Computed values

Q: What does HSE06 give for Be2Na2O3 (I2_13, No. 199)?
A: The unit cell volume (28 atoms) is 339.6 Å³ and the volume per atom is 12.13 Å³.

Task: estimate the r²SCAN+rVV10 result for NaCsSe (P4/nmm, No. 129).
Answer: cell volume V (6 atoms) 196.8 Å³ and volume per atom 32.80 Å³

Q: What does PBEsol give for LaYSc2Au4Si4 (C2/m)?
A: The unit cell volume is 463.4 Å³ and the number of atoms in the cell is 24.

Q: What does r2SCAN give for CaCuSbF (P4/nmm)?
A: The unit-cell volume (Z = 2) is 149.4 Å³ and the volume per atom is 18.67 Å³.

Task: estimate the optB86b-vdW result for LiCsO (P2_1/c, No. 14).
Answer: volume of the unit cell 231.7 Å³ and number of atoms in the cell 12

Task: estimate the r²SCANh result for IrKS2 (R-3m, No. 166).
Answer: cell volume (hexagonal axes, Z = 3) 238.4 Å³

Task: estimate the PET-MAD-S 1.6 (machine-learned potential) result for Ga2AgLa8 (C2/m, No. 12).
Answer: unit cell volume (22 atoms) 669.1 Å³

Q: What does r2SCAN give for Ga2CdO4 (Pnma, No. 62)?
A: The conventional cell volume (28 atoms) is 286.2 Å³ and the volume per atom is 10.22 Å³.

Task: estimate the r²SCAN+rVV10 result for NiCrTe4 (P2/m).
Answer: volume of the unit cell (6 atoms) 147.3 Å³ and volume per atom 24.55 Å³

Q: What does HSE06 give for V4C (I4_1/amd, No. 141)?
A: The cell volume V (Z = 4) is 231.9 Å³.

Task: estimate the r²SCAN+rVV10 result for SnTiF6 (R-3, No. 148).
Answer: cell volume (hexagonal axes) 352.8 Å³, number of atoms in the cell 24 and volume per atom 14.70 Å³

Q: What does MACE-MPA-0 (machine-learned potential) give for Ru3Ge (P63/mmc)?
A: The unit cell volume is 112.4 Å³ and the number of atoms in the cell is 8.

Q: What does B3LYP give for NiCO3 (R-3c, No. 167)?
A: The volume of the unit cell (hexagonal axes) is 278.4 Å³ and the number of atoms in the cell is 30.

Task: estimate the r2SCAN result for PdLaGe3 (P2/m, No. 10).
Answer: conventional cell volume (10 atoms) 209.5 Å³ and volume per atom 20.95 Å³

Q: What does PBEsol give for Mg2STe (R3m, No. 160)?
A: The cell volume V (hexagonal axes) is 661.1 Å³, the number of formula units Z is 6 and the volume per atom is 27.55 Å³.

Q: What does PBE+D3(BJ) give for AlB5As6 (Amm2, No. 38)?
A: The unit-cell volume is 445.3 Å³ and the number of atoms in the cell is 24.

Q: What does PBE give for YRh3B2 (P6/mmm)?
A: The unit-cell volume (Z = 1) is 79.62 Å³ and the volume per atom is 13.27 Å³.

Task: estimate the r2SCAN result for Al2Mn2WSi4 (I4/mmm, No. 139).
Answer: volume of the conventional unit cell (18 atoms) 225.4 Å³

Q: What does optB86b-vdW give for Ca10Ge16B6O51 (Pba2)?
A: The unit-cell volume is 1899 Å³, the number of atoms in the cell is 166 and the volume per atom is 11.44 Å³.

Task: estimate the MACE-MPA-0 (machine-learned potential) result for Sn4Pd2Ni (P1, No. 1).
Answer: cell volume 142.2 Å³, number of atoms in the cell 7 and volume per atom 20.31 Å³

Q: What does r²SCAN+rVV10 give for Rb2LiSb (Cmcm)?
A: The unit cell volume is 618.2 Å³ and the number of atoms in the cell is 16.

Q: What does PET-MAD-S 1.6 (machine-learned potential) give for CaY2Au2AgIn3 (Amm2)?
A: The volume of the conventional unit cell (Z = 2) is 415.1 Å³ and the volume per atom is 23.06 Å³.

Q: What does r2SCAN give for NpAcRb2O6 (Fm-3m, No. 225)?
A: The unit cell volume is 725.6 Å³ and the number of atoms in the cell is 40.

Task: estimate the r²SCAN+rVV10 result for CuAg2SiTe4 (I-4, No. 82).
Answer: unit cell volume (Z = 2) 451.8 Å³ and volume per atom 28.24 Å³

Q: What does PBE give for δ′-Ti2N?
A: The unit cell volume is 153.0 Å³ and the number of formula units Z is 4.

Task: estimate the PET-OMAD-S (machine-learned potential) result for BiCu2 (P6_3/mmc, No. 194).
Answer: cell volume V 103.3 Å³ and number of formula units Z 2

Task: estimate the r²SCAN+rVV10 result for Yb3P2S8 (P-3m1, No. 164).
Answer: unit-cell volume 344.6 Å³ and number of atoms in the cell 13

Task: estimate the r2SCAN result for InAu (P6_3/mmc, No. 194).
Answer: cell volume V 89.36 Å³ and number of atoms in the cell 4

Task: estimate the PBE result for SnHfZrPb3O9 (Cm, No. 8).
Answer: unit cell volume (30 atoms) 444.2 Å³ and volume per atom 14.81 Å³

Q: What does PBEsol give for GaYSi2O7 (C2, No. 5)?
A: The unit cell volume (Z = 2) is 250.2 Å³ and the volume per atom is 11.37 Å³.

Task: estimate the PBEsol result for AlLi2 (Cmmm, No. 65).
Answer: cell volume (Z = 4) 192.5 Å³

Task: estimate the optB88-vdW result for RbCsH2 (R3m, No. 160).
Answer: unit cell volume (hexagonal axes, 12 atoms) 348.7 Å³ and volume per atom 29.06 Å³